Computed values

crystal	space group	system	method	gap in the paramagnetic DMFT spectral function [eV]	maximum persistent local magnetic moment along one axis in the paramagnetic state (DMFT) [μ_B]	highest DMFT-calculated instantaneous local moment along the quantization axis [μ_B]
MnV2O4	I41/a	double counting: following, kelvin: 1200	PBEsol+DMFT at 1200 K, paramagnetic	0.4	4.8	4.83